Simulation summary

Rh2TbLiP2 (P-3m1, #164) was studied in r2SCAN, with a core hole, where its mean Rh 3d5/2 binding energy with a core hole equals 307.35 eV and its range of the Rh 3d5/2 binding energies over the sites equals 0.00 eV.